PET-OMAD-S+D3(BJ) (machine-learned potential) predicts that HfSnS4 in P-3m1 has a volume of the unit cell (Z = 1) of 124.2 Å³.
DFT-PBEsol predicts that WC-type TaC in P-6m2 has a volume of the unit cell (2 atoms) of 22.68 Å³.
optB88-vdW gives Hf3S3Se2Te in R3 a volume of the unit cell (hexagonal axes) of 680.6 Å³ and a number of formula units Z of 3.
AM05+SOC gives ScIr2In in Fm-3m a volume of the unit cell of 259.6 Å³ and a number of atoms in the cell of 16.